Simulation summary

| Compound | Space group | Functional | Remark | Result |
|---|---|---|---|---|
| monoclinic HgC$_4$N$_2$H$_4$Br$_2$ | C2/m | r2SCAN | doubtful | unit cell volume (26 atoms) 392.9 Å³ |
| cubic VCrBa$_2$O$_6$ | Fm$\bar{3}$m | r2SCAN | - | unit cell volume (Z = 4) 486.8 Å³ |
| B2 PtTi | Pm$\bar{3}$m | SevenNet-0 (machine-learned potential) | - | unit cell volume (Z = 1) 32.23 Å³ |
| ZrCuGa | P-6m2 | SCAN | - | unit cell volume 98.24 Å³; number of atoms in the cell 6 |
| monoclinic Mo$_3$Si$_4$Ge$_2$ | C2 | PBEsol | - | unit cell volume (18 atoms) 248.2 Å³ |
| rhombohedral IrBa$_6$F | R$\bar{3}$ | r2SCAN | - | unit cell volume (hexagonal axes, Z = 3) 1099 Å³ |
| Mg2FeOsO6 | R3 | r2SCAN | - | unit cell volume (hexagonal axes, Z = 3) 313.5 Å³; volume per atom 10.45 Å³ |
| tetragonal Al$_2$ZrMg | P4/mmm | r2SCAN | - | unit cell volume (Z = 1) 73.20 Å³ |
| cubic PtSi$_2$ | Fm$\bar{3}$m | PET-OMat-S (machine-learned potential) | - | unit cell volume (12 atoms) 198.6 Å³ |
| orthorhombic MnGe | Pnma | r2SCAN | - | unit cell volume 114.6 Å³; number of formula units Z 4 |
| orthorhombic MnCo$_3$O$_4$ | Pmn2$_1$ | r²SCAN+U | - | unit cell volume 194.9 Å³; number of formula units Z 2 |
| tetragonal WNb$_4$Ta$_4$ | I4/mmm | r2SCAN | - | unit cell volume (18 atoms) 319.3 Å³ |
| ZnTiGa2 | P4/mmm | TM | - | unit cell volume 58.22 Å³; number of atoms in the cell 4 |
| orthorhombic VCl$_3$ | Fddd | r²SCAN+U | - | unit cell volume 1549 Å³; number of formula units Z 16 |
| orthorhombic SnTe | Pnma | rVV10 | - | unit cell volume (Z = 4) 272.9 Å³; volume per atom 34.11 Å³ |
| orthorhombic Sn$_2$GaMn$_2$ | Cmce | PBE | - | unit cell volume (40 atoms) 695.6 Å³; volume per atom 17.39 Å³ |
| orthorhombic Ni$_7$Pt$_5$ | C222 | MEAM (force field) | - | unit cell volume (Z = 2) 307.6 Å³; volume per atom 12.82 Å³ |
| tetragonal Ga$_3$Os | P4$_2$/mnm | r2SCAN | - | unit cell volume (Z = 4) 285.3 Å³ |
| cubic NaCs$_2$Ge$_3$As | P2$_1$3 | r2SCAN | - | unit cell volume (Z = 4) 1003 Å³ |
| monoclinic Ni$_2$Pt$_4$IrCoSi$_8$ | Cm | PET-OMat-S (machine-learned potential) | - | unit cell volume (32 atoms) 449.8 Å³ |
| tetragonal NbTaTe$_8$ | P422 | PBEsol | - | unit cell volume 299.4 Å³; number of formula units Z 1 |
| Hf2V3Mn | R-3m | PBEsol | - | unit cell volume (hexagonal axes, 18 atoms) 272.1 Å³ |
| orthorhombic Al$_3$PtRu$_2$ | Cmmm | MACE-MPA-0 (machine-learned potential) | - | unit cell volume 164.5 Å³; number of formula units Z 2 |
| monoclinic PbCs$_2$GeBr$_6$ | P2$_1$/m | r²SCAN+rVV10 | - | unit cell volume 742.0 Å³; number of atoms in the cell 20 |